scheelite-type dysprosium orthovanadate
functional: r²SCAN
total (electronic + ionic) dielectric constant: 15.3

KRbAgRhF6 (space group F-43m, No. 216)
functional: r²SCAN
total (electronic + ionic) dielectric constant: 11.3

corundum-type diindium trioxide, (11-20) plane strained biaxially by -1.5%
functional: r²SCAN
total (electronic + ionic) dielectric constant: 11.8

Eu2GeSe4 (space group P21, No. 4)
functional: PBEsol+U
total (electronic + ionic) dielectric constant: 13.2

magnesium silicon arsenide (MgSiAs2) (space group Pna21, No. 33)
functional: PBEsol
total (electronic + ionic) dielectric constant: 12.4

Fe5(PO4)4 (space group P-1, No. 2)
functional: r2SCAN+U, with HSE06's ε∞
total (electronic + ionic) dielectric constant: 8.6

CsAlC2S3O3 (space group P1)
functional: PBEsol
total (electronic + ionic) dielectric constant: 8.5

CaSnF6 (space group Fm-3m, No. 225)
functional: PBEsol
total (electronic + ionic) dielectric constant: 4.8

K2PtAs2 (space group Cmcm)
functional: r2SCAN and r2SCAN+rVV10
total (electronic + ionic) dielectric constant: 12.9

actinium(III) bromide (AcBr3) (space group P63/m, No. 176)
functional: r2SCAN and r2SCAN+rVV10
total (electronic + ionic) dielectric constant: 8.1

Rb2Cu(H2P2O7)2·2H2O (space group P-1, No. 2)
functional: r2SCAN and HSE06
total (electronic + ionic) dielectric constant: 5.2

Ca2P2O7·2H2O (space group P-1)
functional: r²SCAN
total (electronic + ionic) dielectric constant: 6.3